Calculated properties

Pb2S3 [R-3m, #166]
functional: r²SCAN
minimum principal-axis plasma energy ħω_p,min: 3.53 eV
ratio of the second-largest to the largest principal plasma energy: 1
solar absorptance of a flat surface: 44 %
plasmonic quality factor −ε1/ε2 at 1550 nm: 0.29
R(1550 nm): 68 %
absolute reflectance anisotropy between polarizations at 1550 nm: 1 points